DFT results

Calculations on a largely disordered PbTi gate electrode on a-Al2O3, interfacial oxygen 4.5 nm⁻² with r²SCAN with HSE06 band edges (remark: a learned potential made the glass; doubtful) yield a p-type Schottky barrier of 4.529 eV.